DFT results

Formula & Symmetry & Functional & Result \\
\hline
BaPb3Br4F4 & P4mm & r²SCAN & avg. Bader vol. (Ba) 23.8 Å³; avg. Bader vol. (Pb) 21.9 Å³; avg. Bader vol. (Br) 33.5 Å³; avg. Bader vol. (F) 13.5 Å³ \\
Mg3NiPd2Ga3 & P-62m & r²SCAN & avg. Bader vol. (Mg) 5.7 Å³; avg. Bader vol. (Ni) 16.9 Å³; avg. Bader vol. (Pd) 25.7 Å³; avg. Bader vol. (Ga) 18.4 Å³ \\